r²SCAN run on CuAuSb4 [P21/c] finished: imaginary dielectric function ε_2 (interband only) at 3 eV = 16, imaginary dielectric function ε_2 (interband only) at 5 eV = 5.2
r²SCAN run on hafnium boride Hf₂B₃ [Cmcm] finished: imaginary dielectric function ε_2 (interband only) at 0.5 eV = 20, imaginary dielectric function ε_2 (interband only) at 0.75 eV = 24, imaginary dielectric function ε_2 (interband only) at 1 eV = 26, imaginary dielectric function ε_2 (interband only) at 1.25 eV = 24, imaginary dielectric function ε_2 (interband only) at 1.5 eV = 18, imaginary dielectric function ε_2 (interband only) at 2 eV = 16
r²SCAN run on Mo₂Rh₃Pt₃ intermetallic [Pm] finished: imaginary dielectric function ε_2 (interband only) at 3 eV = 30, imaginary dielectric function ε_2 (interband only) at 5 eV = 8.3
r²SCAN+U run on barium iron oxide Ba₂FeO₄ [I4/mmm] finished: imaginary dielectric function ε_2 (interband only) at 3 eV = 4.6, imaginary dielectric function ε_2 (interband only) at 5 eV = 1.1
r²SCAN run on MgZn₆Ga₆ intermetallic [Immm] finished: imaginary dielectric function ε_2 (interband only) at 3 eV = 8.9, imaginary dielectric function ε_2 (interband only) at 5 eV = 1.7
r²SCAN run on La₅CoGa₂ intermetallic [Pbam] finished: imaginary dielectric function ε_2 (interband only) at 0.5 eV = 77, imaginary dielectric function ε_2 (interband only) at 0.75 eV = 55, imaginary dielectric function ε_2 (interband only) at 1 eV = 38, imaginary dielectric function ε_2 (interband only) at 1.25 eV = 34, imaginary dielectric function ε_2 (interband only) at 1.5 eV = 25, imaginary dielectric function ε_2 (interband only) at 2 eV = 21
r²SCAN run on Mg₄Pd₅Sn₄ intermetallic [R3m] finished: imaginary dielectric function ε_2 (interband only) at 3 eV = 5.9, imaginary dielectric function ε_2 (interband only) at 5 eV = 5.5
r²SCAN+rVV10 run on francium scandium telluride Fr₂ScTe₃ [Cmcm] finished: imaginary dielectric function ε_2 (interband only) at 3 eV = 3.7, imaginary dielectric function ε_2 (interband only) at 5 eV = 4.5
r²SCAN+rVV10 run on La₄BiTe₂Se [P2/m] finished: imaginary dielectric function ε_2 (interband only) at 3 eV = 6.4, imaginary dielectric function ε_2 (interband only) at 5 eV = 8.8
r²SCAN+U run on vanadium dioxide(B) finished: imaginary dielectric function ε_2 (interband only) at 0.5 eV = 3.7, imaginary dielectric function ε_2 (interband only) at 0.75 eV = 4.1, imaginary dielectric function ε_2 (interband only) at 1 eV = 8.3, imaginary dielectric function ε_2 (interband only) at 1.25 eV = 4.1, imaginary dielectric function ε_2 (interband only) at 1.5 eV = 3.0, imaginary dielectric function ε_2 (interband only) at 2 eV = 3.0
r²SCAN run on Cr₂B (dichromium boride) [Pnma] finished: imaginary dielectric function ε_2 (interband only) at 3 eV = 25, imaginary dielectric function ε_2 (interband only) at 5 eV = 11
r²SCAN run on ordered CaIrGe₀.₅Si₀.₅ [P4mm] finished: imaginary dielectric function ε_2 (interband only) at 3 eV = 7.8, imaginary dielectric function ε_2 (interband only) at 5 eV = 6.6
r²SCAN run on Pt3Cu2 [R-3m] finished: imaginary dielectric function ε_2 (interband only) at 3 eV = 10, imaginary dielectric function ε_2 (interband only) at 5 eV = 5.1
r²SCAN run on LuPb3 [Pm-3m] finished: imaginary dielectric function ε_2 (interband only) at 3 eV = 12, imaginary dielectric function ε_2 (interband only) at 5 eV = 5.1
r²SCAN run on Au₈InAl₂ intermetallic [C2/m] finished: imaginary dielectric function ε_2 (interband only) at 3 eV = 9.4, imaginary dielectric function ε_2 (interband only) at 5 eV = 4.5
r²SCAN+rVV10 run on Y4Te3S [R-3m] finished: imaginary dielectric function ε_2 (interband only) at 3 eV = 3.6, imaginary dielectric function ε_2 (interband only) at 5 eV = 7.8
r²SCAN+rVV10 run on InF (indium monofluoride) [P4/nmm] finished: imaginary dielectric function ε_2 (interband only) at 0.5 eV = 0.00, imaginary dielectric function ε_2 (interband only) at 0.75 eV = 0.00, imaginary dielectric function ε_2 (interband only) at 1 eV = 0.00, imaginary dielectric function ε_2 (interband only) at 1.25 eV = 0.00, imaginary dielectric function ε_2 (interband only) at 1.5 eV = 0.15, imaginary dielectric function ε_2 (interband only) at 2 eV = 6.3
r²SCAN run on Sc₄PtZn₃ intermetallic [Pmmm] finished: imaginary dielectric function ε_2 (interband only) at 0.5 eV = 70, imaginary dielectric function ε_2 (interband only) at 0.75 eV = 30, imaginary dielectric function ε_2 (interband only) at 1 eV = 18, imaginary dielectric function ε_2 (interband only) at 1.25 eV = 17, imaginary dielectric function ε_2 (interband only) at 1.5 eV = 19, imaginary dielectric function ε_2 (interband only) at 2 eV = 15
r²SCAN run on lanthanum rhodium iridium germanide La₂Rh₃IrGe₄ [P4̄m2] finished: imaginary dielectric function ε_2 (interband only) at 0.5 eV = 54, imaginary dielectric function ε_2 (interband only) at 0.75 eV = 47, imaginary dielectric function ε_2 (interband only) at 1 eV = 43, imaginary dielectric function ε_2 (interband only) at 1.25 eV = 28, imaginary dielectric function ε_2 (interband only) at 1.5 eV = 18, imaginary dielectric function ε_2 (interband only) at 2 eV = 13
r²SCAN run on GeNbS₂ [P6₃/mmc] finished: imaginary dielectric function ε_2 (interband only) at 3 eV = 12, imaginary dielectric function ε_2 (interband only) at 5 eV = 13
r²SCAN run on La₄CuGa intermetallic [P2₁/m] finished: imaginary dielectric function ε_2 (interband only) at 0.5 eV = 80, imaginary dielectric function ε_2 (interband only) at 0.75 eV = 57, imaginary dielectric function ε_2 (interband only) at 1 eV = 49, imaginary dielectric function ε_2 (interband only) at 1.25 eV = 43, imaginary dielectric function ε_2 (interband only) at 1.5 eV = 35, imaginary dielectric function ε_2 (interband only) at 2 eV = 24
r²SCAN run on lanthanum zinc nitride La₇Zn₃N₂ [Cmmm] finished: imaginary dielectric function ε_2 (interband only) at 0.5 eV = 70, imaginary dielectric function ε_2 (interband only) at 0.75 eV = 47, imaginary dielectric function ε_2 (interband only) at 1 eV = 30, imaginary dielectric function ε_2 (interband only) at 1.25 eV = 26, imaginary dielectric function ε_2 (interband only) at 1.5 eV = 26, imaginary dielectric function ε_2 (interband only) at 2 eV = 17
r²SCAN run on Mn₃Co₄Al intermetallic [I4/mmm] finished: imaginary dielectric function ε_2 (interband only) at 0.5 eV = 105, imaginary dielectric function ε_2 (interband only) at 0.75 eV = 56, imaginary dielectric function ε_2 (interband only) at 1 eV = 29, imaginary dielectric function ε_2 (interband only) at 1.25 eV = 18, imaginary dielectric function ε_2 (interband only) at 1.5 eV = 12
r²SCAN run on ordered Hf₀.₅Ti₀.₅In [P4/mmm] finished: imaginary dielectric function ε_2 (interband only) at 3 eV = 15, imaginary dielectric function ε_2 (interband only) at 5 eV = 12
r²SCAN run on praseodymium copper silicide PrCuSi [P6₃/mmc] finished: imaginary dielectric function ε_2 (interband only) at 0.5 eV = 32, imaginary dielectric function ε_2 (interband only) at 0.75 eV = 29, imaginary dielectric function ε_2 (interband only) at 1 eV = 43, imaginary dielectric function ε_2 (interband only) at 1.25 eV = 30, imaginary dielectric function ε_2 (interband only) at 1.5 eV = 18, imaginary dielectric function ε_2 (interband only) at 2 eV = 8.8
r²SCAN run on Ca3In11 [Immm] finished: imaginary dielectric function ε_2 (interband only) at 0.5 eV = 90, imaginary dielectric function ε_2 (interband only) at 0.75 eV = 64, imaginary dielectric function ε_2 (interband only) at 1 eV = 44, imaginary dielectric function ε_2 (interband only) at 1.25 eV = 40, imaginary dielectric function ε_2 (interband only) at 1.5 eV = 37, imaginary dielectric function ε_2 (interband only) at 2 eV = 30
r²SCAN run on RhAl5 [Pmma] finished: imaginary dielectric function ε_2 (interband only) at 0.5 eV = 37, imaginary dielectric function ε_2 (interband only) at 0.75 eV = 48, imaginary dielectric function ε_2 (interband only) at 1 eV = 59, imaginary dielectric function ε_2 (interband only) at 1.25 eV = 50, imaginary dielectric function ε_2 (interband only) at 1.5 eV = 36, imaginary dielectric function ε_2 (interband only) at 2 eV = 36
r²SCAN run on Hf₂Co₃Ni intermetallic [R3̄m] finished: imaginary dielectric function ε_2 (interband only) at 0.5 eV = 54, imaginary dielectric function ε_2 (interband only) at 0.75 eV = 47, imaginary dielectric function ε_2 (interband only) at 1 eV = 49, imaginary dielectric function ε_2 (interband only) at 1.25 eV = 44, imaginary dielectric function ε_2 (interband only) at 1.5 eV = 38, imaginary dielectric function ε_2 (interband only) at 2 eV = 31
r²SCAN run on calcium iron phosphide CaFe₂P₂ [I4/mmm] finished: imaginary dielectric function ε_2 (interband only) at 0.5 eV = 30, imaginary dielectric function ε_2 (interband only) at 0.75 eV = 27, imaginary dielectric function ε_2 (interband only) at 1 eV = 20, imaginary dielectric function ε_2 (interband only) at 1.25 eV = 20, imaginary dielectric function ε_2 (interband only) at 1.5 eV = 24, imaginary dielectric function ε_2 (interband only) at 2 eV = 21
r²SCAN run on HfGeS [P4/nmm] finished: imaginary dielectric function ε_2 (interband only) at 0.5 eV = 14, imaginary dielectric function ε_2 (interband only) at 0.75 eV = 4.3, imaginary dielectric function ε_2 (interband only) at 1 eV = 6.5, imaginary dielectric function ε_2 (interband only) at 1.25 eV = 8.3, imaginary dielectric function ε_2 (interband only) at 1.5 eV = 12, imaginary dielectric function ε_2 (interband only) at 2 eV = 13
r²SCAN run on Ni₂B (dinickel boride) [C2/m] finished: imaginary dielectric function ε_2 (interband only) at 3 eV = 11, imaginary dielectric function ε_2 (interband only) at 5 eV = 8.2
r²SCAN run on SrMgRuGa₂ intermetallic [P4/mmm] finished: imaginary dielectric function ε_2 (interband only) at 3 eV = 15, imaginary dielectric function ε_2 (interband only) at 5 eV = 6.0